First-principles data

AgCo2InTe6 in P21 by r2SCAN+rVV10 -> atomic volume 24.5 Å³ per atom
BeHgS2 in P-4m2, -1.5% uniaxial strain along [001] by LDA -> atomic volume 18.6 Å³ per atom
SrCdSn2P4 in I-4 by PBEsol -> atomic volume 27.6 Å³ per atom
HfNb2Te6 in C2/m by r2SCAN+D3(BJ) -> atomic volume 27.5 Å³ per atom
LaPd2Sn2 in P21/m by r2SCAN -> atomic volume 22.8 Å³ per atom
HfTi3SiC2 in Cmcm by r2SCAN -> atomic volume 13.4 Å³ per atom
CaV4O10 in Pmm2, spins ferromagnetic by r2SCAN -> atomic volume 12.8 Å³ per atom
MgPtAuZn in I-4m2 by r2SCAN -> atomic volume 15.5 Å³ per atom